According to r2SCAN, Ni5Ge [Cmmm] has a log-log slope of magnetic moment versus volume of 1.75 and a bulk modulus of 211 GPa.

According to r2SCAN, La5Ge2As [I4/mcm, tetragonal] has a log-log slope of magnetic moment versus volume of 2.40 and a bulk modulus of 44.1 GPa.

At the r2SCAN level, HfZr3Fe8 [R3m, rhombohedral] shows a log-log slope of magnetic moment versus volume of 1.12 and a bulk modulus of 138 GPa.

At the r2SCAN level, SrNb2F11 [Ibam, orthorhombic] shows a log-log slope of magnetic moment versus volume of 0.03 and a bulk modulus of 56.0 GPa.

At the r2SCAN level, V6CoRh [Pm-3, cubic] shows a log-log slope of magnetic moment versus volume of 15.7 and a bulk modulus of 221 GPa.

According to r2SCAN, La4Ag2C [C2/m, monoclinic] has a log-log slope of magnetic moment versus volume of 1.78 and a bulk modulus of 44.4 GPa.

According to r2SCAN, Ti5MoCo4 [P4/mmm] has a log-log slope of magnetic moment versus volume of 2.18 and a bulk modulus of 162 GPa.

At the r2SCAN level, Ag5Mg3F12 [P-62m, hexagonal] shows a log-log slope of magnetic moment versus volume of 1.30 and a bulk modulus of 77.9 GPa.

According to r²SCAN+rVV10, Ho6FeSb2 [P-62m, hexagonal] (remark: 4f moments left out) has a log-log slope of magnetic moment versus volume of -0.07 and a bulk modulus of 65.3 GPa.

At the r²SCAN+rVV10 level, MnPdO6 [P1, triclinic] shows a log-log slope of magnetic moment versus volume of 0.15 and a bulk modulus of 41.9 GPa.

At the r2SCAN level, CsCl-type LaHg [Pm-3m] shows a log-log slope of magnetic moment versus volume of -0.27 and a bulk modulus of 55.6 GPa.

At the r2SCAN level, V2WMn [P4/mmm, tetragonal] shows a log-log slope of magnetic moment versus volume of 2.38 and a bulk modulus of 151 GPa.

According to r2SCAN, V3CrPd12 [P4/mmm] has a log-log slope of magnetic moment versus volume of 1.05 and a bulk modulus of 176 GPa.

According to r2SCAN, Heusler Cu2MnSn has a log-log slope of magnetic moment versus volume of 0.34 and a bulk modulus of 113 GPa.

According to r2SCAN, Cu3MnSe4 [P-43m, cubic] has a log-log slope of magnetic moment versus volume of -0.43.

At the r2SCAN level, Y2CoNi3Ge4 [P-4m2] shows a log-log slope of magnetic moment versus volume of 1.57 and a bulk modulus of 130 GPa.

According to r²SCAN+rVV10, Mn2RhTe6 [P-31m, trigonal] has a log-log slope of magnetic moment versus volume of 0.66 and a bulk modulus of 36.8 GPa.

According to r2SCAN, Nb6WMn [I4/mmm, tetragonal] has a log-log slope of magnetic moment versus volume of 2.53 and a bulk modulus of 166 GPa.

At the r2SCAN level, Cu3(PF6)F6 [Im-3m] shows a log-log slope of magnetic moment versus volume of 0.14 and a bulk modulus of 87.6 GPa.

According to r2SCAN, CrSn2 [Fddd, orthorhombic] has a log-log slope of magnetic moment versus volume of 0.91 and a bulk modulus of 55.5 GPa.

According to r2SCAN, Fe6GaSi [P4/mmm] has a log-log slope of magnetic moment versus volume of 0.70 and a bulk modulus of 170 GPa.

According to r2SCAN, Ca2LaIrO6 [P21/c, monoclinic] has a log-log slope of magnetic moment versus volume of 0.05 and a bulk modulus of 128 GPa.

At the r2SCAN level, ScMn6Ge6 [P6/mmm, hexagonal] shows a log-log slope of magnetic moment versus volume of 0.98 and a bulk modulus of 139 GPa.

According to r2SCAN, SrMn2Ge2 [I4/mmm, tetragonal] has a log-log slope of magnetic moment versus volume of 0.46 and a bulk modulus of 62.8 GPa.